| crystal | space group | method | result |
|---|---|---|---|
| Pb2ZrSnO6 | Pmm2 | DFT-PBEsol | volume of the conventional unit cell 140.8 Å³; number of formula units Z 1; volume per atom 14.08 Å³ |
| BaLi$_{4}$Sb$_{2}$ | R$\bar{3}$m, no. 166 | PBEsol+D3(BJ) | volume of the conventional unit cell (hexagonal axes, Z = 3) 475.9 Å³ |
| C | Fd$\bar{3}$m, no. 227 | GFN1-xTB (tight binding) | volume of the conventional unit cell (8 atoms) 44.53 Å³ |
| Nb$_{2}$CuAl | Pmmm, no. 47 | PET-OMat-S (machine-learned potential) | volume of the conventional unit cell (Z = 1) 64.18 Å³; volume per atom 16.04 Å³ |